DFT results

Formula	Space group	Functional	Result
As2Cs2HgNa2	#166	r²SCAN+D3(BJ)	cell volume (hexagonal axes, 21 atoms) 781.2 Å³
As2PS3Sc6	#12	PET-OMAD-S (machine-learned potential)	cell volume (24 atoms) 436.1 Å³
Ag2HfMg	#225	HSE06	cell volume (Z = 4) 298.5 Å³
BaPd2Sb	#166	GGA-PBEsol	cell volume (hexagonal axes) 298.8 Å³; number of formula units Z 3
Sr2AuP	R3m	WC	cell volume (hexagonal axes) 359.4 Å³; number of formula units Z 3
Al3NNi	#221	SevenNet-l3i5 (machine-learned potential)	cell volume 59.33 Å³; number of formula units Z 1
Cu3PTe4	#215	rSCAN	cell volume (8 atoms) 205.2 Å³
K2NiO6Pu	#139	r²SCAN+U	cell volume 258.6 Å³; number of atoms in the cell 20
CoMo2Rh	#47	HSE06	cell volume (4 atoms) 53.64 Å³
Ag4AuCuNb2Te8	#119	GGA-PBEsol	cell volume (Z = 2) 951.6 Å³
rock salt lanthanum phosphide	-	GGA-PBE	cell volume 221.4 Å³; number of atoms in the cell 8
MgTe6Zn5	#156	GGA-PBEsol	cell volume 345.2 Å³; number of atoms in the cell 12
Mg6SnO8	Fm-3m	PBEsol+D3(BJ)	cell volume (60 atoms) 608.7 Å³
AgCu2O4Sb	#13	r²SCAN+rVV10	cell volume 209.9 Å³; number of formula units Z 2
cesium cyanide (CsCN)	#160	r²SCAN	cell volume (hexagonal axes) 228.5 Å³; number of formula units Z 3
AsPb	#187	GGA-PBEsol	cell volume (2 atoms) 48.62 Å³